- Mg3Zn2O5 [R-3m], Sb substituting for Mg (site 2 of 2), 1 in 12: PBEsol+D3(BJ) (remark: doubtful: it includes the strain energy of another functional's geometry) substitution energy E_sub 7.5 eV
- rhombohedral Sn₂SeO₃ [R3̄m, no. 166], phosphorus substituting for selenium, 1-in-4 replacement: r²SCAN substitution energy E_sub 2.3 eV
- orthorhombic Sn₂GeSi₃N₈ [Imm2, no. 44], gallium substituting for silicon (4-fold site), 1-in-6 replacement: PBE substitution energy E_sub 1.7 eV
- rhombohedral ordered Sc₀.₇₅Ga₀.₂₅N [R3̄m, no. 166], germanium substituting for gallium, 1-in-4 replacement: r²SCAN (remark: doubtful: it includes the strain energy of another functional's geometry) substitution energy E_sub 1.3 eV
- rhombohedral ordered Ga₀.₅Al₀.₅Sb [R3m, no. 160], cadmium substituting for gallium, 1-in-7 replacement: PET-MAD-S 1.6 (machine-learned potential) substitution energy E_sub 0.4 eV
- GaAl5As6 [Pmm2], Ge substituting for As (site 3 of 4), 1 in 24: PBEsol (remark: doubtful) substitution energy E_sub 1.5 eV
- InCu3O2 [R-3m], Cl substituting for O, 1 in 8: PBEsol substitution energy E_sub 1.2 eV
- hexagonal WNbSe₂Te₂ [P6̄m2, no. 187], bromine substituting for selenium, 1-in-8 replacement: r²SCAN (remark: doubtful: it includes the strain energy of another functional's geometry) substitution energy E_sub 1.1 eV
- rhombohedral ZrHfCN [R3m, no. 160], tungsten substituting for zirconium, 1-in-7 replacement: PET-OMAD-S (machine-learned potential) substitution energy E_sub 2.9 eV
- LaBiFe2O6 [R3], Co substituting for Fe (site 1 of 2), 1 in 6: RPBE (remark: doubtful: it includes the strain energy of another functional's geometry) substitution energy E_sub 1.4 eV
- trigonal GaIn₅P₃As₃ [P3m1, no. 156], tin substituting for indium (site 4 of 5), 1-in-20 replacement: LDA substitution energy E_sub 0.8 eV
- Pd2Al3 [C2/m], Ag substituting for Pd, under -1.5% of biaxial strain in the (11-20) plane, 1 in 12: PBEsol substitution energy E_sub 1.7 eV